Simulation summary

At the PBE level, the (10-12) surface of AlB2-type BaGa2 [P6/mmm] shows an E_vac − E_F of 2.57 eV.

Experiment gives MoSi2 (I4/mmm) a work function of 4.73 eV. According to LDA, the (0001) surface of beta-MoSi2 [P6222] (8.8 Å film) has an E_vac − E_F of 4.65 eV.

At the r2SCAN level, the (001) surface of CaDySi2 [Pmmn] shows an E_vac − E_F of 2.01 eV.

According to PBEsol, a (001) slab of monoclinic palladium nickel silicide (PdNiSi2) [P2_1/m, monoclinic] (17.5 Å thick layer) has an E_vac − E_F of 4.65 eV.

According to r2SCAN, the (001) tetragonal ordered Mg1.5Hg0.5Pd surface [P4/mmm, tetragonal] (alternative termination) has an E_vac − E_F of 4.03 eV.

At the HSE06 level, the (100) orthorhombic RuAsP surface [Pmn2_1, orthorhombic] (4.4 Å thick layer) (remark: doubtful: the step to a band edge, which was taken from another method's bands, may not hold here) shows an E_vac − E_F of 4.59 eV.

According to PBEsol, a (001) slab of orthorhombic nickel boride (NiB) [Cmcm, orthorhombic] (10.4 Å thick layer) has an E_vac − E_F of 5.27 eV.

According to PBE, the (001) B20 RhGe surface [P2_13, cubic] (9.7 Å thick layer) has an E_vac − E_F of 4.48 eV.

According to LDA, an ultrathin sheet of orthorhombic ordered MnSe0.75Te0.25 [Amm2, orthorhombic] (layer count 1) (remark: doubtful) has an E_vac − E_F of 4.28 eV.

At the PBE level, a (11-20) slab of trigonal tungsten aluminum nitride (WAlN2) [P3m1, trigonal] (7.4 Å thick layer) shows an E_vac − E_F of 3.48 eV.

At the r2SCAN level, a (100) slab of tetragonal SrIr2Al2 intermetallic [P4/nmm, tetragonal] shows an E_vac − E_F of 3.81 eV.

At the PBE level, the (01-18) rhombohedral CaLu3O2N2 surface [R-3m, rhombohedral] shows an E_vac − E_F of 2.46 eV.

According to PBE, a (110) slab of cubic thallium selenide (TlSe) [Fm-3m, cubic] has an E_vac − E_F of 4.61 eV.

At the PBEsol level, the (110) surface of γ-TiAl [P4/mmm] (9.9 Å film) shows an E_vac − E_F of 4.10 eV.

At the PBEsol level, the (110) half-Heusler NiMnSb surface [F-43m, cubic] (10.4 Å thick layer) shows an E_vac − E_F of 4.55 eV.

At the PBEsol level, a (100) slab of orthorhombic hafnium nickel silicide (HfNiSi2) [Pmn2_1, orthorhombic] (7.7 Å thick layer) shows an E_vac − E_F of 4.23 eV.